Within diffusion Monte Carlo on cohesion (with LDA's fixed nodes), AlSI in P21/m is found to have an E_coh (DMC) of 3.67 eV atom⁻¹. Within diffusion Monte Carlo on cohesion (with LDA's fixed nodes), rhombohedral AgCdF3 in No. 161 is found to have an E_coh (DMC) of 3.21 eV atom⁻¹. tetragonal Be2N2Sr in No. 140 was studied in diffusion Monte Carlo on cohesion (with LDA's fixed nodes), where its E_coh (DMC) equals 4.82 eV atom⁻¹. cristobalite-type AsBO4 in No. 82 was studied in diffusion Monte Carlo on cohesion (with LDA's fixed nodes), where its E_coh (DMC) equals 5.29 eV atom⁻¹.